Task: estimate the PBEsol result for Li2BeSiTe4 in Ama2.
Answer: cell volume 865.1 Å³ and number of atoms in the cell 32

Q: What does r²SCAN give for NbMg₂O₂F₃ in Pmn2₁?
A: The cell volume (16 atoms) is 175.2 Å³.

Q: What does r²SCAN give for Sr2Mg3H10 in C2/m?
A: The cell volume is 687.6 Å³, the number of atoms in the cell is 60 and the volume per atom is 11.46 Å³.

Task: estimate the r²SCAN result for ZnIr₂Hf in Fm3̄m.
Answer: cell volume 246.4 Å³ and number of atoms in the cell 16

Q: What does LDA give for AgPtMo₂ in Pmm2?
A: The cell volume (Z = 1) is 59.98 Å³ and the volume per atom is 15.00 Å³.

Q: What does HSE12s+SOC give for MoNb₂Ta₄ in Cmmm?
A: The cell volume is 251.8 Å³ and the number of formula units Z is 2.

Q: What does r²SCAN give for In₂Ni in Fm3̄m?
A: The cell volume (12 atoms) is 234.8 Å³.

Task: estimate the r²SCAN result for Ta7Sn2H in I4/mmm.
Answer: cell volume 345.6 Å³, number of atoms in the cell 20 and volume per atom 17.28 Å³

Task: estimate the PBE result for C40 TaSi2 in P6222.
Answer: cell volume (Z = 3) 131.9 Å³

Task: estimate the EAM (force field) result for Au₃Co₂ in R3̄m.
Answer: cell volume (hexagonal axes) 221.0 Å³ and number of atoms in the cell 15

Q: What does r²SCAN give for IrBaRa₂O₆ in I4/m?
A: The cell volume is 1700 Å³, the number of formula units Z is 10 and the volume per atom is 17.00 Å³.

Task: estimate the r²SCAN+D3(BJ)-ATM result for InHf₄LiC₂ in P6̄m2.
Answer: cell volume (8 atoms) 141.8 Å³